Computed values

Formula; Symmetry; Functional; Remark; Result
Ra2YV3O8; Cmmm; r²SCAN+U; -; "a-axis hole mass mh,a 1.9 m_0; b-axis hole effective mass 3.1 m_0; effective mass of holes in the c direction 9.4 m_0"
SnTaTe2; P63/mmc; r²SCAN+rVV10; -; "Vzz at the Sn nucleus 10.5 ×10²¹ V/m²; quadrupole asymmetry parameter for tin 0.00; Vzz at the Ta nucleus -13.7 ×10²¹ V/m²; quadrupole asymmetry parameter for tantalum 0.00; magnitude of the Ta quadrupole coupling constant 1052 MHz; highest NQR transition frequency for Ta 225 MHz"
TaFeNiAl; F-43m; r2SCAN meta-GGA; -; "ε2^inter(0.5 eV) 0.18; ε2^inter(0.75 eV) 13; ε2^inter(1 eV) 26; ε2^inter(1.25 eV) 27; ε2^inter(1.5 eV) 30; ε2^inter(2 eV) 25"
NiNb2Te2O10; #2; r²SCAN+U; -; largest on-site spin moment (sphere-integrated) 1.72 μB
Au2CmBr5; #87; r²SCAN+rVV10; -; "crystallographic density Dx 6.93 g/cc; decomposition energy (negative if stable) 106 meV/atom; cohesive energy 3.38 eV atom⁻¹"
Ga3CrTe6; P21/m; r²SCAN+rVV10; -; enthalpy of formation -0.35 eV atom⁻¹
MgZrPd2; #194; EAM (force field); doubtful: it relaxed to a cell whose proportions differ from the given one's by over 8%; "elastic stiffness c44 20.03 GPa; VRH Poisson's ratio 0.402; longitudinal acoustic velocity (polycrystalline average) 4.634 km/s; vt (polycrystal) 1.879 km/s; Debye temperature from elastic wave velocities 236.8 K"
ScHf2Zn6; P6/mmm; r2SCAN meta-GGA; -; "smallest zinc–zinc separation d_min 2.46 Å; NN Hf–Zn separation 2.93 Å; NN Sc–Zn separation 2.94 Å"
Nb3Mn8Zn; #156; AM05; doubtful: the average over energy may be far from the value at the Fermi level itself, and can even change the other way; mean density of states in a window of roughly ±0.4 eV centred on EF 1.162 states/eV per atom
YScSbTe; R3m; r²SCAN+rVV10; -; magnetic moment 0.14 μB/atom
CaSc4In5; #123; r2SCAN meta-GGA; -; "ε2^inter(0.5 eV) 42; ε2^inter(0.75 eV) 33; ε2^inter(1 eV) 36; ε2^inter(1.25 eV) 37; ε2^inter(1.5 eV) 28; ε2^inter(2 eV) 20"
LiSc2Cl6; #146; r²SCAN shifted to the HSE06 gap; -; "calculated E_onset − Eg 0.00 eV; photon energy hν at the 10 per micron onset of direct absorption 2.06 eV; η_max of an ideal 0.5 μm thick solar cell (direct transitions only) 25.4 %"